r2SCAN+U predicts that TiV3(PO4)6 in R3 has a m_e* of 6.80 m₀. MGGAC gives CaGe2O5 in P-1 a m_e* of 0.36 m₀. DFT-r2SCAN gives CoPS in Pmn21 a m_e* of 0.81 m₀. r2SCAN+rVV10 predicts that CuPO4 in Cc has a m_e* of 2.50 m₀. DFT-PBEsol predicts that ScPb2TaO6 in P4/mmm (remark: doubtful) has a m_e* of 0.44 m₀. DFT-r2SCAN predicts that Cs2Cd3F8 in C2/m has a m_e* of 0.58 m₀. DFT-r2SCAN gives Na3VOS3 in Pnma a m_e* of 5.10 m₀. DFT-PBEsol predicts that Rb2BaCd2SeS3 in Cm has a m_e* of 0.27 m₀.